Computed values

r2SCAN predicts that Sr2Pd3Sn4Bi in P-4m2 has a convex hull distance ΔE_hull of 112 meV per atom, a cohesion energy of 3.71 eV per atom, a total density of states (TDOS) at E_F of 0.37 per eV per atom, a γ_band of 8.8 mJ/(mol K²), a density ρ of 7.76 g/cm³ and a ΔE_f with SOC of -0.570 eV per atom.
r2SCAN gives ZrTi3S6 in P-31c a convex hull distance ΔE_hull of 40 meV per atom, a cohesion energy of 5.41 eV per atom, a total density of states (TDOS) at E_F of 0.35 per eV per atom, a γ_band of 8.2 mJ/(mol K²) and a density ρ of 3.73 g/cm³.
r2SCAN predicts that Zr2Nb2Rh in I4/mmm has a convex hull distance ΔE_hull of 0.0 meV per atom, a cohesion energy of 6.30 eV per atom, a total density of states (TDOS) at E_F of 0.97 per eV per atom, a γ_band of 11.45 mJ/(mol K²) and a density ρ of 8.38 g/cm³.
r2SCAN predicts that Cu2Ag in I4/mmm has a convex hull distance ΔE_hull of 52 meV per atom, a cohesion energy of 3.50 eV per atom, a total density of states (TDOS) at E_F of 0.30 per eV per atom, a γ_band of 2.10 mJ/(mol K²) and a density ρ of 9.70 g/cm³.